DFT results

Q: What does r²SCAN give for FeBi2 (I4/mcm)?
A: The energy above hull (E_hull) is 360 meV atom⁻¹, the cohesive energy per atom is 2.72 eV per atom, the DOS at the Fermi level is 0.51 per eV per atom, the unrenormalised electronic heat capacity coefficient is 3.63 mJ/(mol K²), the crystallographic density Dx is 10.98 g/cm^3 and the formation energy with SOC is 0.403 eV per atom.

Task: estimate the r²SCAN result for Ca2PtCuAl4 (Amm2).
Answer: energy above hull (E_hull) 3 meV atom⁻¹, cohesive energy per atom 4.16 eV per atom, DOS at the Fermi level 0.39 per eV per atom, unrenormalised electronic heat capacity coefficient 7.44 mJ/(mol K²), crystallographic density Dx 4.75 g/cm^3 and formation energy with SOC -0.642 eV per atom

Q: What does r²SCAN+rVV10 give for HgZnSn2Sb4 (I-4)?
A: The energy above hull (E_hull) is 26 meV atom⁻¹, the cohesive energy per atom is 2.59 eV per atom, the DOS at the Fermi level is 0.003 per eV per atom, the unrenormalised electronic heat capacity coefficient is 0.048 mJ/(mol K²), the crystallographic density Dx is 6.30 g/cm^3 and the formation energy with SOC is -0.030 eV per atom.

Q: What does r²SCAN give for Y2Cu2Zn (Immm)?
A: The energy above hull (E_hull) is 23 meV atom⁻¹, the cohesive energy per atom is 3.78 eV per atom, the DOS at the Fermi level is 0.65 per eV per atom, the unrenormalised electronic heat capacity coefficient is 7.70 mJ/(mol K²) and the crystallographic density Dx is 6.29 g/cm^3.

Task: estimate the r²SCAN result for Ca4Au5Ge3 (Cm).
Answer: energy above hull (E_hull) 2 meV atom⁻¹, cohesive energy per atom 3.87 eV per atom, DOS at the Fermi level 0.35 per eV per atom, unrenormalised electronic heat capacity coefficient 9.8 mJ/(mol K²), crystallographic density Dx 8.83 g/cm^3 and formation energy with SOC -0.792 eV per atom

Q: What does r²SCAN give for Sc3CuIn3Si2 (P-62m)?
A: The energy above hull (E_hull) is 138 meV atom⁻¹, the cohesive energy per atom is 4.08 eV per atom, the DOS at the Fermi level is 0.47 per eV per atom, the unrenormalised electronic heat capacity coefficient is 9.99 mJ/(mol K²) and the crystallographic density Dx is 5.77 g/cm^3.

Q: What does r²SCAN give for VCo5Ni6 (Immm)?
A: The energy above hull (E_hull) is 49 meV atom⁻¹, the cohesive energy per atom is 4.73 eV per atom, the DOS at the Fermi level is 0.68 per eV per atom, the unrenormalised electronic heat capacity coefficient is 19.3 mJ/(mol K²) and the crystallographic density Dx is 8.95 g/cm^3.

Q: What does r²SCAN give for Ag5ZnGa6 (C2/m)?
A: The energy above hull (E_hull) is 75 meV atom⁻¹, the cohesive energy per atom is 2.68 eV per atom, the DOS at the Fermi level is 0.31 per eV per atom, the unrenormalised electronic heat capacity coefficient is 8.8 mJ/(mol K²) and the crystallographic density Dx is 8.39 g/cm^3.